Simulation summary

A15 IrV3 in Pm-3n was studied in PBE, where its total spin moment equals 0.00 μB per formula unit.
Within r2SCAN, CuNiO3 in R-3 is found to have a total spin moment of 1.0 μB per formula unit.
Within r2SCAN, CsRb2MnF6 in P-1 (remark: another spin order may be lower) is found to have a total spin moment of 4.0 μB per formula unit.
Within r2SCAN, CaMgO2 in R-3m is found to have a total spin moment of 0.00 μB per formula unit.
copper scandium oxide (Cu3ScO6) in Ia-3 was studied in r²SCAN+U, where its total spin moment equals 0.00 μB per formula unit.
Within r²SCAN+SOC, potassium praseodymium yttrium sulfide (K3Pr2YS6) in C2/m (remark: another spin order may be lower) is found to have a total spin moment of 3.98 μB per formula unit.
Within r2SCAN, cobalt beryllium silicide (Co3Be2Si) in P-3m1 is found to have a total spin moment of 0.00 μB per formula unit.
FeBeSi in I4mm was studied in r2SCAN, where its total spin moment equals 0.00 μB per formula unit.